Calculated properties

Mg₃Cu₂Sn (P4/mmm) was studied in r2SCAN meta-GGA, where its unit cell volume equals 107.8 Å³ and its number of formula units Z equals 1.
Within BLYP, TaCo (P4/nmm) (remark: doubtful) is found to have a unit cell volume (Z = 2) of 59.76 Å³.
TiMo₅ (P4/mmm) was studied in PET-MAD-S 1.6 (machine-learned potential), where its cell volume equals 95.05 Å³ and its number of atoms in the cell equals 6.
Within DFT (PBE), Hf₂GeSiSe₂ (P-4m2) is found to have a volume of the conventional unit cell of 112.0 Å³, a number of formula units Z of 1 and a volume per atom of 18.66 Å³.
SnPb₂Se₂Te (P-3m1) was studied in DFT (PBEsol), where its unit cell volume equals 175.6 Å³ and its number of atoms in the cell equals 6.
B₁₃P₂ (R-3m) was studied in r2SCAN meta-GGA, where its volume of the unit cell (hexagonal axes, 45 atoms) equals 403.9 Å³ and its volume per atom equals 8.976 Å³.
Within GFN1-xTB (tight binding), In₅PAs₄ (I-4m2) is found to have a volume of the unit cell of 555.8 Å³, a number of formula units Z of 2 and a volume per atom of 27.79 Å³.
KAg₃ (Pm-3m) was studied in DFT (PBE), where its cell volume V (Z = 1) equals 92.97 Å³ and its volume per atom equals 23.24 Å³.